{"compound": "RhPt2", "space_group": "I4_1/amd", "method": "OFR2", "density of states within about 0.4 eV of the Fermi level [states/eV per atom]": 1.591}
{"compound": "La2SbSe", "space_group": "Fd-3m", "method": "LDA (VWN)", "density of states within about 0.4 eV of the Fermi level [states/eV per atom]": 0.503}
{"compound": "HfZrCu6", "space_group": "Pmm2", "system": "neutral Vac_Zr, supercell size: 32 atoms", "method": "r²SCAN+SOC", "density of states within about 0.4 eV of the Fermi level [states/eV per atom]": 0.475}
{"compound": "BaSr3Au4Si4", "space_group": "C2/m", "method": "r2SCAN", "density of states within about 0.4 eV of the Fermi level [states/eV per atom]": 0.585}
{"compound": "Mo5Sb4", "space_group": "I4/m", "system": "Sn_Sb, 1 of 12 replaced", "method": "HSE06", "density of states within about 0.4 eV of the Fermi level [states/eV per atom]": 0.418}
{"compound": "Hf3Pd4Si4", "space_group": "Immm", "system": "fixed Nb3Pd4Si4 cell", "method": "rVV10", "remark": "doubtful: the average over energy may be far from the value at the Fermi level itself, and can even change the other way", "density of states within about 0.4 eV of the Fermi level [states/eV per atom]": 0.337}
{"compound": "In2Au4BiSb", "space_group": "Amm2", "system": "uniaxial strain ε = +1.6% along [010]", "method": "HSE06", "density of states within about 0.4 eV of the Fermi level [states/eV per atom]": 0.327}
{"compound": "HfMoZrCN2", "space_group": "Cmcm", "method": "r²SCAN+SOC", "density of states within about 0.4 eV of the Fermi level [states/eV per atom]": 0.532}
{"compound": "Nb5Ru3", "space_group": "P4/mmm", "method": "HSE06", "density of states within about 0.4 eV of the Fermi level [states/eV per atom]": 0.816}
{"compound": "Sr3Fe2GaO9", "space_group": "P-3m1", "system": "vanadium-on-iron substitution, 1 of 6 replaced", "method": "PBEsol", "density of states within about 0.4 eV of the Fermi level [states/eV per atom]": 0.249, "spin polarisation near the Fermi level [%]": -32.45, "net spin moment of the cell [μB]": 15.48, "largest spin moment on one atom [μB]": 2.475}
{"compound": "Pt10NiPd", "space_group": "P2/m", "method": "r2SCAN", "density of states within about 0.4 eV of the Fermi level [states/eV per atom]": 0.978, "spin polarisation near the Fermi level [%]": -4.75, "largest spin moment on one atom [μB]": 1.169}
{"compound": "Zr2Nb2FeCo", "space_group": "P42_12", "method": "MS1", "density of states within about 0.4 eV of the Fermi level [states/eV per atom]": 1.114}